Crystal & Space group & System & Method & Remark & Result \\
\hline
Li3O4Ru & P2/c, no. 13 & - & r²SCAN & - & vibrational Helmholtz energy A_vib at 50 K 70 meV atom⁻¹; vibrational Helmholtz energy A_vib at 100 K 69 meV atom⁻¹; vibrational Helmholtz energy A_vib at 200 K 63 meV atom⁻¹; vibrational Helmholtz energy A_vib at 298 K 50 meV atom⁻¹; vibrational Helmholtz energy A_vib at 600 K -26 meV atom⁻¹; vibrational Helmholtz energy A_vib at 1000 K -181 meV atom⁻¹ \\
CoSiV & F-43m, no. 216 & - & r2SCAN shifted to the HSE06 gap & - & linear absorption coefficient (direct transitions, 589 nm) 6.5 per μm; ideal solar cell efficiency η (thickness L = 0.5 μm, direct absorption) 15.9 % \\
CuPd3Zn2 & P4/mmm, no. 123 & - & r²SCAN & - & 4d orbital population per Pd atom (occupied states) 9.6; barycentre of the filled part of the Pd 4d band referenced to the Fermi energy -3.23 eV; 3d orbital population per Cu atom (occupied states) 9.8; barycentre of the filled part of the Cu 3d band referenced to the Fermi energy -2.25 eV; 3d orbital population per Zn atom (occupied states) 10; barycentre of the filled part of the Zn 3d band referenced to the Fermi energy -7.48 eV \\
Ca2MnO4 & - & (010)-oriented film, about 14 Å thick (on the ordered crystal's own axes) & r²SCAN & - & net spin moment 0.4 μ_B/atom \\
BaCu2GeTe4 & P3121, no. 152 & - & r2SCAN+rVV10 & - & modulus of rigidity 22 GPa; modulus of elasticity 55 GPa \\
As2OSe2 & P21, no. 4 & - & SevenNet-0+D3(BJ) (machine-learned potential) & - & Voigt–Reuss–Hill shear modulus 9.42 GPa; isotropic Young's modulus in the Voigt–Reuss–Hill (VRH) scheme 25.15 GPa; highest Γ-point phonon frequency of the simulation cell 683.2 1/cm; isotropic Poisson ratio (VRH) 0.335 \\
AcO6SbSr2 & P21/c, no. 14 & - & r²SCAN & - & m_h* (⊥ ab plane) 1.1 m_0; hole effective mass along [100] 4.1 m_0; hole effective mass along b 4.8 m_0 \\
V2Sn3S10 & C2/m & - & r2SCAN+D3(BJ) & - & E_f -0.8 eV per atom \\
BaO4SiZn & P63, no. 173 & - & r²SCAN & - & strongest IR peak position 896 1/cm; maximum IR mode intensity 912 km/mol; ΣI_IR 4193 km/mol; maximum polar-mode LO frequency ω_LO 989 1/cm \\
C5H6O4Zn & P2/c & - & r2SCAN+rVV10 & - & elastic constant C44 4.7 GPa; elastic constant C55 14.6 GPa; elastic constant C66 9.6 GPa; elastic constant C15 11.5 GPa; elastic constant C25 6.3 GPa; elastic constant C35 6.0 GPa \\
selenium(10-10) contacted by iridium(111) & - & - & r2SCAN+rVV10 with HSE06 band edges & this method failed a lab check: a barrier's change between two metals on one substrate & electron injection barrier 1.14 eV; hole injection barrier 0.43 eV \\
PbSe2Sr & P4/mmm, no. 123 & - & r2SCAN shifted to the HSE06 gap + SOC & - & n_o(589 nm) 3.87; refractive index n in the crystallographic c direction at λ = 589 nm 4.01 \\